Calculated properties

BaVMo$_{2}$O$_{8}$ (space group P$\bar{3}$m1) by r2SCAN+U → mean spins with what they induce (V) 3 μB
SnVS2 (space group R-3m) by r2SCAN (remark: With all its spins parallel, the crystal lies 23 meV per spin above this order in r2SCAN, which is far more than in the model. So its spins don't follow the model, and none of these values can be relied on) → mean spins with what they induce (V) 1.58 μB
barium gadolinium niobate double perovskite (space group I4/m) by r2SCAN → mean spins with what they induce (Gd) 7 μB
RbV(HPO3)2 (space group Cmc21) by r2SCAN+U → mean spins with what they induce (V) 2 μB
hexagonal cesium copper trichloride (space group P6$_{1}$22) by r2SCAN+U+rVV10 → mean spins with what they induce (Cu) 1 μB
SrMnInCl$_{5}$ (space group C2/c) by r2SCAN+U+rVV10 → mean spins with what they induce (Mn) 5 μB
RaMoO$_{3}$ (space group P4/mmm) by r2SCAN → mean spins with what they induce (Mo) 1.56 μB
CaCoF$_{6}$ (space group R$\bar{3}$) by r2SCAN+U → mean spins with what they induce (Co) 1 μB
Na2LiIrO4 (space group P2/m) by r2SCAN → mean spins with what they induce (Ir) 2 μB
YZrCo$_{4}$ (space group F$\bar{4}$3m) by r2SCAN → mean spins with what they induce (Co) 0.89 μB
KTlAgF$_{6}$ (space group C2) by r2SCAN → mean spins with what they induce (Ag) 1 μB
KBe2CrF8 (space group R-3) by r2SCAN+U → mean spins with what they induce (Cr) 3 μB
SnRhSr$_2$O$_6$ (space group P2$_1$/c, No. 14) by r2SCAN → mean spins with what they induce (Rh) 1 μB
BaIrTeO$_{6}$ (space group P312) by r2SCAN → mean spins with what they induce (Ir) 1 μB
Gd(SeO$_{3}$)Br (space group Pnma) by r2SCAN → mean spins with what they induce (Gd) 7 μB
Ti$_{5}$CrFe$_{4}$ (space group P4/mmm) by r2SCAN → mean spins with what they induce (Cr) 1.45 μB
CsFeI$_{3}$ (space group C2/c) by r2SCAN+U+rVV10 → mean spins with what they induce (Fe) 4 μB
C$_{4}$H$_{6}$CuO$_{6}$ (space group P2$_{1}$/c) by r2SCAN+rVV10 → mean spins with what they induce (Cu) 1 μB
La$_{2}$MgMoO$_{6}$ (space group P2$_{1}$/c) by r2SCAN+U → mean spins with what they induce (Mo) 2 μB
Na$_{2}$CuSi$_{4}$O$_{10}$ (space group P$\bar{1}$) by r2SCAN+U → mean spins with what they induce (Cu) 1 μB